Calculated properties

Crystal	Space group	Method	Remark	Result
Nb5Te	Cmmm	DFT (r2SCAN)	elastically unstable	elastic stiffness constant C44 75.7 GPa; elastic stiffness constant C55 62.8 GPa; elastic stiffness constant C66 -6.4 GPa
Co₃Ir	Pmm2, orthorhombic	DFT (r2SCAN)	-	elastic stiffness constant C44 66.4 GPa; elastic stiffness constant C55 121 GPa; elastic stiffness constant C66 118 GPa
Cu₃Ni₄Ti	I4/mmm, tetragonal	DFT (r2SCAN)	-	elastic stiffness constant C11 252 GPa; elastic stiffness constant C12 152 GPa; elastic stiffness constant C13 172 GPa; elastic stiffness constant C33 230 GPa; elastic stiffness constant C44 106 GPa; elastic stiffness constant C66 107 GPa
AgBaGa	P2₁3, cubic	DFT (r2SCAN)	-	elastic stiffness constant C11 54.2 GPa; elastic stiffness constant C12 36.3 GPa; elastic stiffness constant C44 17.7 GPa
In₂Pt₉W	P4/mmm, tetragonal	DFT (r2SCAN)	-	elastic stiffness constant C11 325 GPa; elastic stiffness constant C12 202 GPa; elastic stiffness constant C13 189 GPa; elastic stiffness constant C33 310 GPa; elastic stiffness constant C44 94.5 GPa; elastic stiffness constant C66 109 GPa
Ba₂BiTe₄	C2/m, monoclinic	r²SCAN+rVV10	elastically unstable	elastic stiffness constant C11 66.4 GPa; elastic stiffness constant C12 31.6 GPa; elastic stiffness constant C13 24.7 GPa; elastic stiffness constant C22 64.0 GPa; elastic stiffness constant C23 25.2 GPa; elastic stiffness constant C33 69.2 GPa
AgAu₂Hf	Pmmn, orthorhombic	DFT (r2SCAN)	-	elastic stiffness constant C44 60.6 GPa; elastic stiffness constant C55 29.1 GPa; elastic stiffness constant C66 49.4 GPa
Ag2HgGeSeS3	Cm	DFT (r2SCAN)	-	elastic stiffness constant C46 0.4 GPa
Al₃La₅	I4/mcm, tetragonal	DFT (r2SCAN)	-	elastic stiffness constant C11 76.6 GPa; elastic stiffness constant C12 26.8 GPa; elastic stiffness constant C13 25.7 GPa; elastic stiffness constant C33 49.9 GPa; elastic stiffness constant C44 12.5 GPa; elastic stiffness constant C66 25.9 GPa
Ba₃Bi₄Rh₂	C2/m, monoclinic	r²SCAN+rVV10	-	elastic stiffness constant C46 5.8 GPa
CaNi₂O₄	I4₁/amd, tetragonal	r²SCAN+U	elastically unstable	elastic stiffness constant C11 203 GPa; elastic stiffness constant C12 43.1 GPa; elastic stiffness constant C13 110 GPa; elastic stiffness constant C33 173 GPa; elastic stiffness constant C44 43.0 GPa; elastic stiffness constant C66 -13.6 GPa
Pd₄Sc₂Zn₃	C2/m, monoclinic	DFT (r2SCAN)	-	elastic stiffness constant C44 58.7 GPa; elastic stiffness constant C55 39.4 GPa; elastic stiffness constant C66 66.1 GPa; elastic stiffness constant C15 23.0 GPa; elastic stiffness constant C25 -7.2 GPa; elastic stiffness constant C35 -24.4 GPa
Ti2Ni2In	P42/mnm	DFT (r2SCAN)	-	elastic stiffness constant C11 239 GPa; elastic stiffness constant C12 107 GPa; elastic stiffness constant C13 111 GPa; elastic stiffness constant C33 218 GPa; elastic stiffness constant C44 60.3 GPa; elastic stiffness constant C66 77.4 GPa
TiGe2O6	C2/c	DFT (r2SCAN)	-	elastic stiffness constant C44 50.7 GPa; elastic stiffness constant C55 57.9 GPa; elastic stiffness constant C66 65.4 GPa; elastic stiffness constant C15 13.4 GPa; elastic stiffness constant C25 -4.1 GPa; elastic stiffness constant C35 -1.6 GPa
B₃NbV	Cmcm, orthorhombic	DFT (r2SCAN)	-	elastic stiffness constant C44 231 GPa; elastic stiffness constant C55 273 GPa; elastic stiffness constant C66 229 GPa
BiNb₃O₉	P2₁/m, monoclinic	DFT (r2SCAN)	-	elastic stiffness constant C44 48.8 GPa; elastic stiffness constant C55 99.3 GPa; elastic stiffness constant C66 70.9 GPa; elastic stiffness constant C15 2.4 GPa; elastic stiffness constant C25 18.5 GPa; elastic stiffness constant C35 5.8 GPa